rSCAN run on ordered In0.75Ga0.25Se [Pm-3m, No. 221] (remark: doubtful: it includes the strain energy of another functional's geometry) finished: ΔE_mix vs. Fm-3m InSe and Fm-3m GaSe = 8.476 meV/atom